First-principles data

## BaCaPdO3 in C2/m
r²SCAN results
electrons per atom (filled shells, Ba 5p): 5.8
band centre from the valence band top (filled shells, Ba 5p): -11.73 eV
electrons per atom (filled shells, Pd 4d): 8.6
band centre from the valence band top (filled shells, Pd 4d): -2.68 eV
electrons per atom (filled shells, O 2p): 5.2
band centre from the valence band top (filled shells, O 2p): -2.72 eV

## Cu2SiSeS2 in Imm2
r²SCAN results
net magnetic moment: 0.0 μB/atom

## AlB2-type ThNi2(0001)/cubic Cs2PbCl6(111)
r2SCAN+rVV10 results
remark: this method failed a lab check: work of separation
work of separation: 2.59 J/m²

## CuHg2GaS4 in I-4, N on S's site
r2SCAN with HSE06 band edges results
transition level above valence band (0/-1): 0.02 eV
transition level below conduction band (0/-1): 0.95 eV

## ZnAuRuZr in Pmmm
HSE06 results
remark: without LO-TO splitting
highest zone-center phonon frequency: 214 cm-1

## Ru2SiO6 in P2_1
r²SCAN results
largest atomic moment: 0.79 μB

## Al2CaSr2P4 in C2/m
r²SCAN results
shear modulus: 31.7 GPa
Young's modulus: 79.2 GPa
Poisson ratio: 0.25
density: 3.10 g/cm³
hydrostatic bulk modulus: 51.8 GPa
universal anisotropy index: 0.71

## Ga2MgSe2S2 in C2, keeping the MgAl2Se2S2 lattice
r²SCAN results
mean electron effective mass: 0.21 m_e

## NbTa3Bi8Y4O28 in P2/m
r2SCANh results
net magnetic moment: 0.0 μB/atom

## GaFeCu2 in P4/mmm
r²SCAN results
remark: metallic, and in good metals electrons carry most of the heat
bulk over shear modulus: 2.24
longitudinal sound speed: 5.19 km/s
transverse sound speed: 2.75 km/s
mean sound speed: 3.07 km/s
Debye temperature: 397 K
minimum lattice thermal conductivity: 1.1 W/(m K)

## In2ZnS2Se2 in P1
r²SCAN results
calculated smallest direct gap: 1.683 eV

## Ni9Y2Ca in R3m
r²SCAN results
resistivity times mean free path along worst axis: 19.2 ×10⁻¹⁶ Ω m²
spin polarisation of current: 6 %